Computed values

We ran r²SCAN on Ba8In3 (space group Pm-3m) and found that its absorption cross section per particle volume (C_abs/V) for a small sphere immersed in water, 400 to 700 nm is 30 μm²/μm³ and its absorption cross section per particle volume (C_abs/V) for a small sphere immersed in water, 700 to 1350 nm is 7.6 μm²/μm³.